Calculated properties

compound	space group	functional	result
PdTa	P4/nmm	SevenNet-0 (machine-learned potential)	unit cell volume 67.04 Å³; number of atoms in the cell 4; volume per atom 16.76 Å³
B2 CoFe	Pm-3m	MEAM (force field)	unit cell volume (Z = 1) 23.36 Å³; volume per atom 11.68 Å³
GeC	P3m1	PBEsol+D3(BJ)	unit cell volume 236.3 Å³; number of formula units Z 10
Cd4SSeTe2	Pmm2	rVV10	unit cell volume 216.0 Å³; number of atoms in the cell 8
Ga2AuBa	Cmcm	DFT (r2SCAN)	unit cell volume 396.8 Å³; number of formula units Z 4; volume per atom 24.80 Å³
AgNbO3	R3	DFT (r2SCAN)	unit cell volume (hexagonal axes, Z = 12) 736.2 Å³
SnPdNb2	P4/mmm	DFT (r2SCAN)	unit cell volume (4 atoms) 70.84 Å³
CoC4N6	P42/mnm	r2SCAN+rVV10	unit cell volume (22 atoms) 318.2 Å³; volume per atom 14.47 Å³